Simulation summary

LaTiAsO2 (space group Cmcm) / r2SCAN meta-GGA / real part of the relative permittivity at 633 nm: 9.2 / imaginary part of the dielectric function at 633 nm: 6.8
BaSrPdIn (space group R3m) / r2SCAN+rVV10 / real part of the relative permittivity at 633 nm: -5.9 / imaginary part of the dielectric function at 633 nm: 7.3
TiMo (space group Cmmm) / r2SCAN meta-GGA / real part of the relative permittivity at 633 nm: -6.5 / imaginary part of the dielectric function at 633 nm: 27
PrFeGe3 (space group I4mm) / r2SCAN meta-GGA / real part of the relative permittivity at 633 nm: 5.5 / imaginary part of the dielectric function at 633 nm: 27
ZrTi2Zn (space group P4/mmm) / r2SCAN meta-GGA / real part of the relative permittivity at 633 nm: -2.7 / imaginary part of the dielectric function at 633 nm: 24
Y4Rh3Ag (space group P4/mmm) / r2SCAN meta-GGA / real part of the relative permittivity at 633 nm: -5.9 / imaginary part of the dielectric function at 633 nm: 8.7
La2Mg3Al (space group R-3m) / r2SCAN meta-GGA / real part of the relative permittivity at 633 nm: -10 / imaginary part of the dielectric function at 633 nm: 20
Y3Mg3Pd2Pt (space group P-62m) / r2SCAN meta-GGA / real part of the relative permittivity at 633 nm: -7.5 / imaginary part of the dielectric function at 633 nm: 14
La2NiP (space group Cmcm) / r2SCAN+rVV10 / real part of the relative permittivity at 633 nm: 4.8 / imaginary part of the dielectric function at 633 nm: 12
Hf3VFe4 (space group P4/mmm) / r2SCAN meta-GGA / real part of the relative permittivity at 633 nm: 3.5 / imaginary part of the dielectric function at 633 nm: 21
Ca2MgCu4Ga3 (space group P-4m2) / r2SCAN meta-GGA / real part of the relative permittivity at 633 nm: -13 / imaginary part of the dielectric function at 633 nm: 9.6
ordered AgGa0.5Al0.5 (space group C2/c) / r2SCAN meta-GGA / real part of the relative permittivity at 633 nm: -21 / imaginary part of the dielectric function at 633 nm: 28
NiPd2B (space group Pmma) / r2SCAN meta-GGA / real part of the relative permittivity at 633 nm: -6.8 / imaginary part of the dielectric function at 633 nm: 21
HgAs2 (space group C2/m) / r2SCAN+rVV10 / real part of the relative permittivity at 633 nm: 13 / imaginary part of the dielectric function at 633 nm: 22
CaRhGe (space group P4/nmm) / r2SCAN meta-GGA / real part of the relative permittivity at 633 nm: 4.8 / imaginary part of the dielectric function at 633 nm: 16
Ca2Fe2O7 (space group Fd-3m) / r2SCAN+U / real part of the relative permittivity at 633 nm: 5.7 / imaginary part of the dielectric function at 633 nm: 12